Computed values

| Formula | Space group | Method | Remark | Result |
|---|---|---|---|---|
| Ti₄NiN₃ | P6₃/mmc, #194 | DFT (r2SCAN) | the magnetic order is undecided | magnetic moment 0.03 μB/atom |
| BaIn4Sn2 | P42/mnm | DFT (r2SCAN) | - | ε_1 at 633 nm -20; dielectric loss factor ε″ at 633 nm wavelength 27 |